Calculated properties

We ran r2SCAN on filled skutterudite Fe₄TbP₁₂ and found that its abs. cross section per particle volume (small sphere in water, 400–700 nm) is 5.2 μm²/μm³ and its abs. cross section per particle volume (small sphere in water, 700–1350 nm) is 0.86 μm²/μm³.
When V₄C₂P [Cmcm] is calculated with r2SCAN, the abs. cross section per particle volume (small sphere in water, 400–700 nm) is 15 μm²/μm³ and the abs. cross section per particle volume (small sphere in water, 700–1350 nm) is 3.8 μm²/μm³.
When Zn₈Cu₃Ba₃ [Immm] is calculated with r2SCAN, the abs. cross section per particle volume (small sphere in water, 400–700 nm) is 22 μm²/μm³ and the abs. cross section per particle volume (small sphere in water, 700–1350 nm) is 6.4 μm²/μm³.
When AgMg₃Ca [Cmmm] is calculated with r2SCAN, the abs. cross section per particle volume (small sphere in water, 400–700 nm) is 20 μm²/μm³ and the abs. cross section per particle volume (small sphere in water, 700–1350 nm) is 3.2 μm²/μm³.
When GaIrBa₂N [P4/mmm] is calculated with r2SCAN+rVV10, the abs. cross section per particle volume (small sphere in water, 400–700 nm) is 28 μm²/μm³ and the abs. cross section per particle volume (small sphere in water, 700–1350 nm) is 7.0 μm²/μm³.
When Sn₂Au₂La [P2₁/m] is calculated with r2SCAN, the abs. cross section per particle volume (small sphere in water, 400–700 nm) is 15 μm²/μm³ and the abs. cross section per particle volume (small sphere in water, 700–1350 nm) is 5.6 μm²/μm³.
When SrYSe2 [R-3m] is calculated with r2SCAN+rVV10, the abs. cross section per particle volume (small sphere in water, 400–700 nm) is 11 μm²/μm³ and the abs. cross section per particle volume (small sphere in water, 700–1350 nm) is 34 μm²/μm³.
When Fe₂HoB₂ [I4/mmm] is calculated with r2SCAN, the abs. cross section per particle volume (small sphere in water, 400–700 nm) is 15 μm²/μm³ and the abs. cross section per particle volume (small sphere in water, 700–1350 nm) is 5.8 μm²/μm³.
When BeTa [Cmcm] is calculated with r2SCAN, the abs. cross section per particle volume (small sphere in water, 400–700 nm) is 19 μm²/μm³ and the abs. cross section per particle volume (small sphere in water, 700–1350 nm) is 7.0 μm²/μm³.
When Zn₆Au₂Ag [C2/m] is calculated with r2SCAN, the abs. cross section per particle volume (small sphere in water, 400–700 nm) is 17 μm²/μm³ and the abs. cross section per particle volume (small sphere in water, 700–1350 nm) is 2.1 μm²/μm³.
When Al₂ZnCu₄Sc [R3̄m] is calculated with r2SCAN, the abs. cross section per particle volume (small sphere in water, 400–700 nm) is 18 μm²/μm³ and the abs. cross section per particle volume (small sphere in water, 700–1350 nm) is 5.7 μm²/μm³.
We ran r2SCAN on Cu₅Pt₆P [C2/m] and found that its abs. cross section per particle volume (small sphere in water, 400–700 nm) is 16 μm²/μm³ and its abs. cross section per particle volume (small sphere in water, 700–1350 nm) is 5.0 μm²/μm³.
We ran r2SCAN on PdRuLiSi [F4̄3m] and found that its abs. cross section per particle volume (small sphere in water, 400–700 nm) is 20 μm²/μm³ and its abs. cross section per particle volume (small sphere in water, 700–1350 nm) is 6.6 μm²/μm³.
When Sn₃Zn₂Ca₃ [Cmcm] is calculated with r2SCAN, the abs. cross section per particle volume (small sphere in water, 400–700 nm) is 11 μm²/μm³ and the abs. cross section per particle volume (small sphere in water, 700–1350 nm) is 3.4 μm²/μm³.
When RhNb3Se6 [P6322] is calculated with r2SCAN, the abs. cross section per particle volume (small sphere in water, 400–700 nm) is 10 μm²/μm³ and the abs. cross section per particle volume (small sphere in water, 700–1350 nm) is 6.2 μm²/μm³.
When ZnPt₉Y₂ [P4/mmm] is calculated with r2SCAN, the abs. cross section per particle volume (small sphere in water, 400–700 nm) is 9.9 μm²/μm³ and the abs. cross section per particle volume (small sphere in water, 700–1350 nm) is 5.7 μm²/μm³.
We ran r2SCAN on NaCuZrTeSe2 [Cmcm] and found that its abs. cross section per particle volume (small sphere in water, 400–700 nm) is 15 μm²/μm³ and its abs. cross section per particle volume (small sphere in water, 700–1350 nm) is 1.5 μm²/μm³.
We ran r2SCAN on Cd₂Ca [Imma] and found that its abs. cross section per particle volume (small sphere in water, 400–700 nm) is 25 μm²/μm³ and its abs. cross section per particle volume (small sphere in water, 700–1350 nm) is 4.8 μm²/μm³.
We ran r2SCAN on La2Pd4AsP3 [P-4m2] and found that its abs. cross section per particle volume (small sphere in water, 400–700 nm) is 17 μm²/μm³ and its abs. cross section per particle volume (small sphere in water, 700–1350 nm) is 8.4 μm²/μm³.
We ran r2SCAN on PdIrY₂ [Fm3̄m] and found that its abs. cross section per particle volume (small sphere in water, 400–700 nm) is 25 μm²/μm³ and its abs. cross section per particle volume (small sphere in water, 700–1350 nm) is 5.9 μm²/μm³.
We ran r2SCAN on ScNiRhSi3 [I4/mmm] and found that its abs. cross section per particle volume (small sphere in water, 400–700 nm) is 15 μm²/μm³ and its abs. cross section per particle volume (small sphere in water, 700–1350 nm) is 5.3 μm²/μm³.
We ran r2SCAN on Sc5Ir6Al [Immm] and found that its abs. cross section per particle volume (small sphere in water, 400–700 nm) is 21 μm²/μm³ and its abs. cross section per particle volume (small sphere in water, 700–1350 nm) is 3.9 μm²/μm³.
We ran r2SCAN on Pd₂Mg₈Si [C2/m] and found that its abs. cross section per particle volume (small sphere in water, 400–700 nm) is 14 μm²/μm³ and its abs. cross section per particle volume (small sphere in water, 700–1350 nm) is 4.1 μm²/μm³.
We ran r2SCAN+rVV10 on Bi₄HfSc₃ [Cmmm] and found that its abs. cross section per particle volume (small sphere in water, 400–700 nm) is 11 μm²/μm³ and its abs. cross section per particle volume (small sphere in water, 700–1350 nm) is 5.1 μm²/μm³.